First-principles data

| crystal | symmetry | system | theory | remark | result |
|---|---|---|---|---|---|
| ZnIr2Sn2 | No. 164 | - | PET-MAD-S 1.6 (machine-learned potential) | - | formation energy -0.24 eV per atom |
| (110) C15 HfFe2 surface | - | terminated by a half layer of Fe, with HfFe beneath | r²SCAN | - | surface energy γ 2.72 J/m^2 |
| aluminum replacing silicon at the interface between Sc3Si5(11-20) and Si(001) | - | 1.12×10¹⁴/cm² | HSE06 | a nearly equal site gives another shift; an idealized interface; the same calculation in r2SCAN failed its lab check | n-type Schottky barrier height 0.34 eV; valence-band Schottky barrier 0.81 eV |
| ZnInGaTe2Se2 | No. 5 | - | r²SCAN+rVV10 | - | cell volume per atom 28.8 A^3/atom |
| ZrNbSe4 | No. 10 | - | LDA (VWN) | - | near-Fermi-level density of states (DOS, window half-width ≈ 0.2 eV) 0.480 states/eV per atom |
| Li2BiNpTe4 | No. 10 | - | r²SCAN+rVV10 | - | electron density-of-states effective mass 0.43 m_0; CB effective density of states at 300 K 7e+18 cm⁻³; energy of the next same-spin conduction band above the lowest conduction band 0.10 eV; hole effective mass mh* 2.4 m_0; mh* (DOS) 3.8 m_0; Nv at 300 K 1.8e+20 cm⁻³ |
| SrGeS2 | Pm | - | PET-OMat-S (machine-learned potential) | - | cell volume per atom 24.0 A^3/atom |
| a-O-In-Ga-Zn (14.3 at.% In, 14.3 at.% Ga and 14.3 at.% Zn, balance O) | - | In-site La, mean over sites | HSE06 | this method missed its lab check; a learned potential made the glass; only 3 of 6 sites gave a value | vertical (Franck–Condon) +1 → 0 transition level above the VBM 1.87 eV; EC − Et, vertical transition +1 → 0 0.90 eV |
| half-Heusler TaCoSn | No. 216 | CB electrons | HSE06 + spin-orbit coupling | - | Seebeck coefficient (1e+18 cm⁻³ doping, 600 K) -660 μV/K; Seebeck coefficient (1e+19 cm⁻³ doping, 600 K) -462 μV/K; Seebeck coefficient (1e+20 cm⁻³ doping, 600 K) -268 μV/K; Seebeck coefficient (1e+21 cm⁻³ doping, 600 K) -107 μV/K |
| tetragonal SrWO4 | - | - | HSE06 | - | computed band gap 5.95 eV |
| AuAsS | No. 29 | +3% biaxial (001) strain at constant perpendicular cell length | r²SCAN+D3(BJ) | doubtful: two programs disagree under rev-vdW-DF2 | strain energy per atom 14.04 meV per atom |
| Ti3Nb2MoB4 | No. 38 | - | r²SCAN | - | nearest-neighbour B–B distance 1.79 angstrom; first-neighbor distance r(Mo–B) 2.38 angstrom; first-neighbor distance r(Ti–B) 2.39 angstrom; first-neighbor distance r(Nb–B) 2.41 angstrom |